When Sr4SbAsO (space group I4mm, no. 107) is calculated with r²SCAN+rVV10, the mh* (ab plane) is 0.35 m0 and the effective hole mass along the crystallographic c axis is 11 m0. We ran r²SCAN+rVV10 on AlWReO8 (aluminum tungsten rhenium oxide) (space group P3m1, no. 156) and found that its mh* (ab plane) is 4.7 m0 and its effective hole mass along the crystallographic c axis is 6.2 m0. When BaMg2Al2N4 (barium magnesium aluminum nitride) (space group Cm, no. 8) is calculated with r2SCAN meta-GGA, the mh at 11° to [001] is 1.2 m0, the hole eff. mass (11° from bc-plane normal) is 1.5 m0 and the b-axis hole mass mh,b is 2.1 m0. When C13H14FNO2S2Si (space group P-1, no. 2) is calculated with r²SCAN+rVV10, the mh* (3° from a) is 4.6 m0 and the b-axis hole mass mh,b is 45 m0. When Sr4Sb2O9 (space group P21/c, no. 14) is calculated with r2SCAN meta-GGA, the b-axis hole mass mh,b is 15 m0. When C9H6N2S (space group P-1, no. 2) is calculated with r²SCAN+rVV10, the valence-band hole effective mass at an angle of 2° to the reciprocal axis c* is 2.0 m0, the mh* at 10° from [110] is 4.1 m0 and the mh* at 16° from [1−10] is 26 m0. We ran r²SCAN+U on Ba2CoRuO6 (barium cobalt ruthenium oxide) (space group C2/m, no. 12) and found that its b-axis hole mass mh,b is 2.5 m0 and its effective hole mass along the crystallographic c axis is 12 m0. We ran r2SCAN meta-GGA on Na2CuZnF6 (sodium copper zinc fluoride) (space group P21/c, no. 14) and found that its b-axis hole mass mh,b is 2.3 m0, its a-axis hole effective mass is 3.1 m0 and its effective mass of holes along c* is 18 m0. We ran r2SCAN meta-GGA on TlCr3V2S8 (space group Cm) and found that its b-axis hole mass mh,b is 1.6 m0, its hole eff. mass (4° from bc-plane normal) is 1.8 m0 and its mh at 4° to [001] is 4.5 m0. When HfGeVO6 (space group P42nm, no. 102) is calculated with r²SCAN+U, the mh* (ab plane) is 11 m0 and the effective hole mass along the crystallographic c axis is 4.3 m0. When CsNaHgF6 (space group P312) is calculated with r2SCAN meta-GGA, the mh* (ab plane) is 44 m0. When TlPb2Ta3O10 (thallium lead tantalum oxide) (space group P4/mmm, no. 123) is calculated with r2SCAN meta-GGA, the mh* (ab plane) is 0.51 m0 and the effective hole mass along the crystallographic c axis is 3.5 m0. When tavorite V(PO4)F is calculated with r²SCAN+U, the hole eff. mass (30° from bc-plane normal) is 16 m0. When Rb2KGa3F12 (space group R-3m) is calculated with r2SCAN meta-GGA, the mh* (ab plane) is 25 m0 and the effective hole mass along the crystallographic c axis is 36 m0. We ran r2SCAN meta-GGA on Cu2MnGeSe4 (space group I-42m) and found that its mh* (ab plane) is 1.1 m0 and its effective hole mass along the crystallographic c axis is 1.1 m0. When Li4NH (space group I41/a, no. 88) is calculated with r2SCAN meta-GGA, the mh* (ab plane) is 3.9 m0 and the effective hole mass along the crystallographic c axis is 2.2 m0.